compound  symmetry  functional  result
osmium cobalt silicide (OsCoSi4)  Cmce  GGA-PBE  unit cell volume (Z = 8) 661.4 Å³
lanthanum scandium phosphide (LaScP)  I4/mmm  PET-OMAD-S (machine-learned potential)  unit cell volume (Z = 4) 270.4 Å³
lithium platinum germanide (Li3PtGe2)  I41/amd  r²SCAN  unit cell volume (Z = 4) 337.2 Å³; volume per atom 14.05 Å³
Pb1 S1 Sn1 Te1  R3m  GGA-PBEsol  unit cell volume (hexagonal axes) 336.4 Å³; number of formula units Z 3